Calculations on Cu2Be2O5 (P2_1) with r²SCAN (remark: the magnetic order is undecided) yield a maximum on-site magnetic moment of 0.29 μB, a magnetic polarization J of 0.00 T, an unsigned degree of spin polarisation at E_F of 0.00 % and an energetic preference for ferromagnetism over the lowest-lying alternative ordering of -1 meV per magnetic atom. With r²SCAN+U, we obtain for ScMoO2 (C2/c) a maximum on-site magnetic moment of 2.13 μB, a magnetic polarization J of 0.00 T and an energetic preference for ferromagnetism over the lowest-lying alternative ordering of -567 meV per magnetic atom.